C$_{13}$H$_{11}$Br$_{2}$NO$_{3}$S$_{2}$ [P$\bar{1}$, #2] by r2SCAN+rVV10 → convex hull distance ΔE$_{hull}$ 264 meV/atom, cohesive energy (E$_{coh}$) 4.82 eV atom⁻¹, crystal density 1.99 g/cm^3
MnInBr$_{2}$F [P4/mmm, #123] by r2SCAN+U+rVV10 → convex hull distance ΔE$_{hull}$ 41 meV/atom, crystal density 4.83 g/cm^3
KCoNpCl$_{6}$ [P312, #149] by r2SCAN+U+rVV10 → convex hull distance ΔE$_{hull}$ 81 meV/atom, crystal density 3.48 g/cm^3, formation energy with SOC -1.838 eV atom⁻¹
Pu$_{3}$SeBr$_{7}$ [P3m1, #156] by r2SCAN+rVV10 → convex hull distance ΔE$_{hull}$ 75 meV/atom, cohesive energy (E$_{coh}$) 4.06 eV atom⁻¹, crystal density 5.81 g/cm^3, formation energy with SOC -1.830 eV atom⁻¹
La$_{7}$OsCl$_{12}$ [R$\bar{3}$, #148] by r2SCAN+rVV10 → convex hull distance ΔE$_{hull}$ 82 meV/atom, cohesive energy (E$_{coh}$) 4.99 eV atom⁻¹, crystal density 4.10 g/cm^3, formation energy with SOC -2.296 eV atom⁻¹
RbNaGa$_{2}$Cl$_{8}$ [R$\bar{3}$, #148] by r2SCAN+rVV10 → convex hull distance ΔE$_{hull}$ 0.0 meV/atom, cohesive energy (E$_{coh}$) 3.30 eV atom⁻¹, crystal density 2.77 g/cm^3
C10H10CdCl2N2 [P21/c] by r2SCAN+rVV10 → convex hull distance ΔE$_{hull}$ 186 meV/atom, cohesive energy (E$_{coh}$) 4.75 eV atom⁻¹, crystal density 2.02 g/cm^3
Cs$_{2}$AgCrI$_{6}$ [Fm$\bar{3}$m, #225] by r2SCAN+U+rVV10 → convex hull distance ΔE$_{hull}$ 25 meV/atom, crystal density 5.19 g/cm^3, formation energy with SOC -0.985 eV atom⁻¹
V$_{3}$O$_{5}$F$_{3}$ [Cc, #9] by r2SCAN+U → convex hull distance ΔE$_{hull}$ 47 meV/atom, crystal density 3.85 g/cm^3
Sr$_{2}$FeSbO$_{6}$ [I4/m, #87] by r2SCAN+U → convex hull distance ΔE$_{hull}$ 0.0 meV/atom, crystal density 5.98 g/cm^3, formation energy with SOC -2.459 eV atom⁻¹
C$_{27}$H$_{41}$NO$_{8}$S [P1, #1] by r2SCAN+rVV10 → convex hull distance ΔE$_{hull}$ 164 meV/atom, cohesive energy (E$_{coh}$) 4.57 eV atom⁻¹, crystal density 1.34 g/cm^3
KNa$_{4}$GaO$_{4}$ [Pbca, #61] by r²SCAN → convex hull distance ΔE$_{hull}$ 0.0 meV/atom, cohesive energy (E$_{coh}$) 3.64 eV atom⁻¹, crystal density 3.04 g/cm^3
Na$_{2}$Cr$_{2}$PuS$_{6}$ [C2/m, #12] by r²SCAN → convex hull distance ΔE$_{hull}$ 15 meV/atom, cohesive energy (E$_{coh}$) 4.14 eV atom⁻¹, crystal density 4.23 g/cm^3, formation energy with SOC -1.418 eV atom⁻¹
K$_{2}$TlCrI$_{6}$ [R$\bar{3}$, #148] by r2SCAN+U+rVV10 → convex hull distance ΔE$_{hull}$ 59 meV/atom, crystal density 4.48 g/cm^3, formation energy with SOC -0.964 eV atom⁻¹
AuBrF6 [P21] by r2SCAN+rVV10 → convex hull distance ΔE$_{hull}$ 0.0 meV/atom, cohesive energy (E$_{coh}$) 2.40 eV atom⁻¹, crystal density 5.35 g/cm^3, formation energy with SOC -1.085 eV atom⁻¹
SrUO$_{2}$N [I4/mcm, #140] by r²SCAN → convex hull distance ΔE$_{hull}$ 0.0 meV/atom, cohesive energy (E$_{coh}$) 6.41 eV atom⁻¹, crystal density 7.97 g/cm^3, formation energy with SOC -2.884 eV atom⁻¹
Sr$_{2}$CaPbS$_{4}$ [P2/m, #10] by r2SCAN+rVV10 → convex hull distance ΔE$_{hull}$ 25 meV/atom, cohesive energy (E$_{coh}$) 4.70 eV atom⁻¹, crystal density 4.40 g/cm^3, formation energy with SOC -1.982 eV atom⁻¹
K$_{2}$ThTeO$_{6}$ [Fm$\bar{3}$m, #225] by r²SCAN → convex hull distance ΔE$_{hull}$ 0.0 meV/atom, cohesive energy (E$_{coh}$) 5.07 eV atom⁻¹, crystal density 5.90 g/cm^3, formation energy with SOC -2.371 eV atom⁻¹
C$_{21}$H$_{17}$N [P$\bar{1}$, #2] by r2SCAN+rVV10 → convex hull distance ΔE$_{hull}$ 158 meV/atom, cohesive energy (E$_{coh}$) 5.29 eV atom⁻¹, crystal density 1.30 g/cm^3
Li$_{3}$Nb$_{7}$O$_{19}$ [P6$_{3}$/m, #176] by r²SCAN → convex hull distance ΔE$_{hull}$ 85 meV/atom, cohesive energy (E$_{coh}$) 6.34 eV atom⁻¹, crystal density 4.81 g/cm^3
Cs$_{2}$ZnZr$_{2}$F$_{12}$·6H$_{2}$O [P2$_{1}$/c, #14] by r²SCAN → convex hull distance ΔE$_{hull}$ 0.0 meV/atom, cohesive energy (E$_{coh}$) 4.30 eV atom⁻¹, crystal density 3.30 g/cm^3
Ca$_{2}$LaTaO$_{6}$ [C2/m, #12] by r²SCAN → convex hull distance ΔE$_{hull}$ 107 meV/atom, cohesive energy (E$_{coh}$) 6.65 eV atom⁻¹, crystal density 5.76 g/cm^3, formation energy with SOC -3.338 eV atom⁻¹
TlCr$_{3}$S$_{5}$ [C2/m, #12] by r²SCAN → convex hull distance ΔE$_{hull}$ 0.0 meV/atom, cohesive energy (E$_{coh}$) 4.02 eV atom⁻¹, crystal density 5.00 g/cm^3, formation energy with SOC -0.970 eV atom⁻¹
Ce$_{2}$SCl$_{4}$ [C2/c, #15] by r2SCAN+U → convex hull distance ΔE$_{hull}$ 5 meV/atom, crystal density 4.15 g/cm^3
LiY$_{2}$MnS$_{5}$ [Cmc2$_{1}$, #36] by r²SCAN → convex hull distance ΔE$_{hull}$ 38 meV/atom, cohesive energy (E$_{coh}$) 4.92 eV atom⁻¹, crystal density 3.80 g/cm^3
ThIrSb [F$\bar{4}$3m, #216] by r2SCAN+rVV10 → convex hull distance ΔE$_{hull}$ 0.0 meV/atom, cohesive energy (E$_{coh}$) 6.60 eV atom⁻¹, crystal density 11.99 g/cm^3, formation energy with SOC -1.021 eV atom⁻¹
wurtzite GaN [P63mc] by r²SCAN → convex hull distance ΔE$_{hull}$ 0.0 meV/atom, cohesive energy (E$_{coh}$) 4.47 eV atom⁻¹, crystal density 6.11 g/cm^3; vs measured: cohesive energy = 4.53 eV per atom (wurtzite), density = 6.1 g/cm³ (298 K)
Na$_{2}$Mg$_{2}$(C$_{2}$O$_{4}$)$_{3}$·2H$_{2}$O [P2$_{1}$/c, #14] by r2SCAN+rVV10 → convex hull distance ΔE$_{hull}$ 72 meV/atom, cohesive energy (E$_{coh}$) 5.24 eV atom⁻¹, crystal density 2.16 g/cm^3
C$_{3}$H$_{11}$ClNOP [P$\bar{1}$, #2] by r2SCAN+rVV10 → convex hull distance ΔE$_{hull}$ 55 meV/atom, cohesive energy (E$_{coh}$) 3.89 eV atom⁻¹, crystal density 1.37 g/cm^3
MgCd(NO$_{2}$)$_{4}$·2H$_{2}$O [C2/c, #15] by r²SCAN → convex hull distance ΔE$_{hull}$ 99 meV/atom, cohesive energy (E$_{coh}$) 3.80 eV atom⁻¹, crystal density 2.51 g/cm^3
Rb$_{3}$Co$_{2}$F$_{7}$ [I4/mmm, #139] by r2SCAN+U → convex hull distance ΔE$_{hull}$ 0.0 meV/atom, crystal density 4.50 g/cm^3
ZnSnP4O12 [C2/c] by r²SCAN → convex hull distance ΔE$_{hull}$ 64 meV/atom, cohesive energy (E$_{coh}$) 5.02 eV atom⁻¹, crystal density 3.52 g/cm^3, formation energy with SOC -2.112 eV atom⁻¹